DFT results

monoclinic BaSn2O3 (C2, no. 5) was studied in r2SCAN meta-GGA, where its compression modulus equals 40 GPa.
orthorhombic CaY2O4 (Pnma, no. 62) was studied in r2SCAN meta-GGA, where its specific heat at constant volume at 298 K equals 0.512 J/(g K).